[r2SCAN+rVV10] SnCO3 (Pnma) (remark: elastically unstable): density = 4.35 g/cm³
[r2SCAN] TiV2 (P6/mmm): density = 5.62 g/cm³, cohesive energy = 4.54 eV/atom, states at Fermi level = 1.14 per eV per atom
[r2SCAN] Cu2HgGeS3Te (Cm): density = 5.910 g/cm³, mean distance to the nearest neighbour = 2.353 Å, lattice constant a = 8.055 Å, lattice constant b = 8.013 Å, lattice constant c = 6.686 Å, β of the conventional cell = 125.6 °
[r2SCAN+U] LiMn2O4 (lithium manganese oxide) (P213): density = 4.30 g/cm³, energy above competing phases = 5 meV/atom [experiment: LiMn2O4 (spinel, Fd-3m): density = 4.2 g/cm³ (theoretical (X-ray) density)]
[r2SCAN+rVV10] SbSe2 (Cmc21): density = 5.80 g/cm³, energy above competing phases = 16 meV/atom, cohesive energy = 2.96 eV/atom
[r2SCAN] CaZnSn (P63mc): density = 5.26 g/cm³, cohesive energy = 2.86 eV/atom, states at Fermi level = 0.085 per eV per atom
[r2SCAN+rVV10] a-Si-Al-Zr-O-N (cation ratio Si:Al:Zr = 61:30:9, N/(N+O) = 0.51) (remark: a learned potential made the glass): density = 3.216 g/cm³, Young's modulus = 173.515 GPa, mean coordination of the cations = 4.275, mean bond length = 1.798 Å, formation energy = -2.069 eV/atom
[r2SCAN+rVV10] Cs2(NO3)Cl (Pnma): density = 3.66 g/cm³, energy above competing phases = 28 meV/atom, cohesive energy = 3.77 eV/atom